Simulation summary

| Crystal | Space group | Functional | Theoretical full band gap of the gapped spin channel [eV] |
|---|---|---|---|
| Na$_{11}$Zn$_2$O$_8$ | No. 25 | DFT (r2SCAN) | 2.40 |
| RbK3U2Te6 | C2/m | r2SCAN+rVV10 | 2.32 |
| Ag$_6$IrF$_{12}$ | No. 148 | DFT (r2SCAN) | 2.21 |
| Na$_2$Mg$_2$F$_7$ | No. 227 | DFT (r2SCAN) | 8.41 |
| Sr$_2$NiPtO$_6$ | No. 12 | r2SCAN+U | 2.46 |
| Tl$_6$PaCl$_{12}$ | No. 148 | r2SCAN+rVV10 | 1.30 |
| ordered Mn$_2$Se$_{2.5}$S$_{0.5}$ | No. 12 | DFT (r2SCAN) | 0.47 |
| Na2Ni2USe4 | P-1 | DFT (r2SCAN) | 1.57 |
| Tl$_2$U$_2$HfTe$_6$ | No. 12 | r2SCAN+rVV10 | 1.26 |